Computed values

ZrTa2N (space group P4/nmm) by PBEsol => cell volume (Z = 2) 120.5 Å³
cesium potassium plutonium bromide CsKPuBr6 (space group P-31c) by r2SCAN+rVV10 => unit cell volume (Z = 2) 763.0 Å³
cubic mercuric telluride (space group F-43m) by PBEsol => unit cell volume (8 atoms) 276.9 Å³
zirconium rhodium sulfide Zr6RhS2 (space group Pnnm) by r²SCAN => unit cell volume 700.6 Å³, number of formula units Z 4, volume per atom 19.46 Å³
Al2InN3 (space group Cmc21) by MACE-MPA-0 (machine-learned potential) => unit cell volume (24 atoms) 290.7 Å³, volume per atom 12.11 Å³
Ti-Pd-Sn compound TiPd2Sn (space group P4/mmm) by r²SCAN => unit cell volume 68.03 Å³, number of atoms in the cell 4, volume per atom 17.01 Å³
Rh-In compound Rh2In3 (space group P-3m1) by PBEsol => unit cell volume 94.30 Å³, number of atoms in the cell 5
C6Cl8O4 (space group P-1) by r2SCAN+rVV10 => unit cell volume (Z = 1) 330.0 Å³